DFT results

Task: estimate the DFT (PBEsol) result for MgSeO (P2_13).
Answer: mean electronic relative permittivity 8.137, mean linear thermal expansion coefficient at 300 K 12.60 10⁻⁶/K, mean Grüneisen parameter at 300 K 1.312, heat capacity at constant pressure at 300 K 65.91 J/(mol K), entropy at 298.15 K 75.90 J/(mol K) and long-wavelength refractive index (mean over directions) 2.853

Q: What does DFT (PBEsol) give for BaSrW2O8 (I-4)?
A: The mean electronic relative permittivity is 3.610, the mean linear thermal expansion coefficient at 300 K is 12.37 10⁻⁶/K, the mean Grüneisen parameter at 300 K is 1.178, the heat capacity at constant pressure at 300 K is 235.3 J/(mol K), the entropy at 298.15 K is 299.8 J/(mol K) and the long-wavelength refractive index (mean over directions) is 1.900.

Q: What does DFT (PBEsol) give for Cu2GaBS4 (I-4)?
A: The mean electronic relative permittivity is 8.470, the mean linear thermal expansion coefficient at 300 K is 7.829 10⁻⁶/K, the mean Grüneisen parameter at 300 K is 1.123, the heat capacity at constant pressure at 300 K is 168.80 J/(mol K), the entropy at 298.15 K is 199.68 J/(mol K) and the long-wavelength refractive index (mean over directions) is 2.910.

Task: estimate the DFT (PBEsol) result for MgGeN2 (I-42d).
Answer: mean electronic relative permittivity 5.101, mean linear thermal expansion coefficient at 300 K 3.881 10⁻⁶/K, mean Grüneisen parameter at 300 K 0.743, heat capacity at constant pressure at 300 K 69.48 J/(mol K), entropy at 298.15 K 58.80 J/(mol K) and long-wavelength refractive index (mean over directions) 2.259

Task: estimate the DFT (PBEsol) result for ordered KLiSe0.25S0.75 (I4mm).
Answer: mean electronic relative permittivity 3.845, mean linear thermal expansion coefficient at 300 K 27.20 10⁻⁶/K, mean Grüneisen parameter at 300 K 1.364, heat capacity at constant pressure at 300 K 70.44 J/(mol K), entropy at 298.15 K 90.84 J/(mol K) and long-wavelength refractive index (mean over directions) 1.961

Task: estimate the DFT (PBEsol) result for MgCd2C3N6 (C2/m).
Answer: mean electronic relative permittivity 4.231, mean linear thermal expansion coefficient at 300 K 10.53 10⁻⁶/K, mean Grüneisen parameter at 300 K 1.238, heat capacity at constant pressure at 300 K 207.8 J/(mol K), entropy at 298.15 K 227.4 J/(mol K) and long-wavelength refractive index (mean over directions) 2.057

Q: What does DFT (PBEsol) give for ordered SiSe0.5S1.5 (C2)?
A: The mean electronic relative permittivity is 5.807, the mean linear thermal expansion coefficient at 300 K is 10.19 10⁻⁶/K, the mean Grüneisen parameter at 300 K is 0.488, the heat capacity at constant pressure at 300 K is 63.09 J/(mol K), the entropy at 298.15 K is 78.57 J/(mol K) and the long-wavelength refractive index (mean over directions) is 2.410.

Q: What does DFT (PBEsol) give for Be3CdTe4 (Cm)?
A: The mean electronic relative permittivity is 7.846, the mean linear thermal expansion coefficient at 300 K is 7.021 10⁻⁶/K, the mean Grüneisen parameter at 300 K is 0.770, the heat capacity at constant pressure at 300 K is 176.08 J/(mol K), the entropy at 298.15 K is 257.84 J/(mol K) and the long-wavelength refractive index (mean over directions) is 2.801.

Task: estimate the DFT (PBEsol) result for ordered Ga2S2Te0.5Se0.5 (Imm2).
Answer: mean electronic relative permittivity 6.165, heat capacity at constant pressure at 300 K 114.05 J/(mol K), entropy at 298.15 K 167.10 J/(mol K) and long-wavelength refractive index (mean over directions) 2.483

Q: What does DFT (PBEsol) give for ordered Na2Se0.75S0.25 (Pm-3m)?
A: The mean electronic relative permittivity is 3.868, the mean linear thermal expansion coefficient at 300 K is 25.37 10⁻⁶/K, the mean Grüneisen parameter at 300 K is 1.293, the heat capacity at constant pressure at 300 K is 73.62 J/(mol K), the entropy at 298.15 K is 106.86 J/(mol K) and the long-wavelength refractive index (mean over directions) is 1.967.

Task: estimate the DFT (PBEsol) result for ordered TiSn0.5Ge0.5O4 (Cmmm).
Answer: mean electronic relative permittivity 5.880, mean linear thermal expansion coefficient at 300 K 6.121 10⁻⁶/K, mean Grüneisen parameter at 300 K 1.336, heat capacity at constant pressure at 300 K 111.36 J/(mol K) and entropy at 298.15 K 96.78 J/(mol K)

Q: What does DFT (PBEsol) give for Mg2CdC3N6 (C2/m)?
A: The mean electronic relative permittivity is 3.825, the mean linear thermal expansion coefficient at 300 K is 10.84 10⁻⁶/K, the mean Grüneisen parameter at 300 K is 1.229, the heat capacity at constant pressure at 300 K is 202.9 J/(mol K), the entropy at 298.15 K is 199.3 J/(mol K) and the long-wavelength refractive index (mean over directions) is 1.956.

Task: estimate the DFT (PBEsol) result for Sr4H3F5 (P-43m).
Answer: mean electronic relative permittivity 2.690, mean linear thermal expansion coefficient at 300 K 17.00 10⁻⁶/K, mean Grüneisen parameter at 300 K 1.524, heat capacity at constant pressure at 300 K 234.5 J/(mol K), entropy at 298.15 K 278.6 J/(mol K) and long-wavelength refractive index (mean over directions) 1.640